Simulation summary

Q: What does DFT-r2SCAN give for YCu5Zn7 in Imm2?
A: The Y 4d PDOS at E_F (states/eV/Y atom) is 1.53, the Cu 3d PDOS at E_F (states/eV/Cu atom) is 0.13 and the Zn 3d PDOS at E_F (states/eV/Zn atom) is 0.010.